First-principles data

| Formula | Symmetry | Case | Theory | Remark | net spin magnetisation per cell [μ_B] | Maximum spin magnetic moment on a single atom [μ_B] |
|---|---|---|---|---|---|---|
| Bi$_2$Ge$_3$O$_9$ | P6$_3$/m, #176 | Zn$_{Bi}$ center, 1/4 substitution | DFT (r2SCAN) | doubtful: the moment doesn't fit the electron count, so bands are partly filled on this k-mesh | 0.824 | 0.108 |
| C40 chromium disilicide | - | Pt$_{Si}$ center, 1/18 substitution | r2SCAN+rVV10 | - | 2 | 0.525 |
| Ga$_2$Te$_5$ (digallium pentatelluride) | I4/m, #87 | Sc$_{Te}$ center (3-fold site), 1/20 substitution | HLE16 | - | 1 | 0.366 |
| ZrSSe | P3m1, #156 | Cl$_{Se}$ center (site 5 of 5), 1/15 substitution | r2SCAN+D3(BJ) | doubtful: the moment doesn't fit the electron count, so bands are partly filled on this k-mesh | 0.556 | 0.104 |